Task: estimate the SevenNet-l3i5 (machine-learned potential) result for Lu2N (P-3m1).
Answer: cell volume (Z = 1) 56.12 Å³

Q: What does DFT-HSE06 give for CaO2 (Immm)?
A: The cell volume is 77.05 Å³ and the number of atoms in the cell is 6.

Task: estimate the DFT-PBEsol result for ZrWTe8 (P422).
Answer: cell volume (10 atoms) 288.7 Å³ and volume per atom 28.87 Å³

Q: What does DFT-PBEsol give for AcMgGa2 (Pnma)?
A: The cell volume V (16 atoms) is 391.8 Å³.

Q: What does r2SCAN+rVV10 give for Pb3U2Se8 (C2/m)?
A: The unit cell volume (26 atoms) is 807.3 Å³ and the volume per atom is 31.05 Å³.

Task: estimate the DFT-PBEsol result for Pb2MgH6 (I4/mmm).
Answer: unit cell volume (Z = 2) 213.0 Å³

Task: estimate the DFT-PBEsol result for SrVF6 (R-3m).
Answer: volume of the unit cell (hexagonal axes) 302.0 Å³ and number of atoms in the cell 24

Q: What does r2SCAN+rVV10 give for Pd6Au2Mg3Cd (I4mm)?
A: The cell volume is 381.0 Å³ and the number of formula units Z is 2.

Q: What does DFT (LDA) give for CsAuS2 (P4/mbm)?
A: The unit cell volume is 213.6 Å³ and the number of formula units Z is 2.

Q: What does DFT-PBEsol give for BaRu2C2 (I4/mmm)?
A: The cell volume V (10 atoms) is 159.7 Å³ and the volume per atom is 15.97 Å³.

Task: estimate the r2SCAN-L result for Si3Sn (Fm-3m).
Answer: cell volume 293.7 Å³ and number of formula units Z 4

Q: What does DFT (LDA) give for V2H (C222)?
A: The volume of the conventional unit cell (6 atoms) is 55.44 Å³ and the volume per atom is 9.240 Å³.

Q: What does DFT-r2SCAN give for KRbTiF4Cl2 (Cm)?
A: The cell volume is 364.8 Å³ and the number of formula units Z is 2.

Q: What does DFT-PBE give for Pb2(BO3)Br (P321)?
A: The cell volume is 152.8 Å³ and the number of formula units Z is 1.

Q: What does PET-OMat-S (machine-learned potential) give for CoPtNi2 (R-3m)?
A: The cell volume V (hexagonal axes) is 147.8 Å³, the number of formula units Z is 3 and the volume per atom is 12.32 Å³.

Q: What does DFT-r2SCAN give for VMoCoAgZnSi (P1)?
A: The conventional cell volume is 1044 Å³, the number of atoms in the cell is 78 and the volume per atom is 13.39 Å³.

Task: estimate the GFN1-xTB (tight binding) result for Si4Ge3C (P-43m).
Answer: volume of the unit cell (Z = 1) 155.9 Å³ and volume per atom 19.49 Å³

Task: estimate the r2SCAN+rVV10 result for GePb2C2 (R3m).
Answer: unit cell volume (hexagonal axes, Z = 6) 563.6 Å³

Task: estimate the MACE-MPA-0 (machine-learned potential) result for Mg4ZnS2Te3 (Imm2).
Answer: unit cell volume 577.6 Å³, number of formula units Z 2 and volume per atom 28.88 Å³

Q: What does DFT-PBEsol give for Ni2CuSn (Fm-3m)?
A: The unit cell volume is 205.2 Å³ and the number of atoms in the cell is 16.

Task: estimate the DFT-r2SCAN result for CaFeAl4 (Pmma).
Answer: volume of the unit cell 213.4 Å³ and number of atoms in the cell 12

Q: What does DFT-PBE give for Ta3Nb3C2N4 (C2)?
A: The unit-cell volume is 282.8 Å³ and the number of formula units Z is 2.

Q: What does LAK give for Al?
A: The volume of the unit cell is 63.29 Å³ and the number of atoms in the cell is 4.

Q: What does DFT-r2SCAN give for CsLuAu2Sb2 (P-3m1)?
A: The volume of the conventional unit cell is 180.6 Å³ and the number of atoms in the cell is 6.